InAl3AsSb3 (space group Amm2) | r²SCAN | calculated widest gap near the Fermi level: 0.716 eV | calculated gap between filled and empty levels: 0.716 eV
Nb10Ge6P (space group P-31m) | r²SCAN | interband ε2 (0.5 eV): 80 | interband ε2 (0.75 eV): 62 | interband ε2 (1 eV): 47 | interband ε2 (1.25 eV): 36 | interband ε2 (1.5 eV): 34 | interband ε2 (2 eV): 21
Ba2Pd2In3 (space group C2/m) | r²SCAN | elastic constant (C11): 67.3 GPa | elastic constant (C12): 39.3 GPa | elastic constant (C13): 27.6 GPa | elastic constant (C22): 80.1 GPa | elastic constant (C23): 49.7 GPa | elastic constant (C33): 78.8 GPa
Nb2C (space group Pnnm) | r²SCAN | states at the Fermi level: 0.40 per eV per atom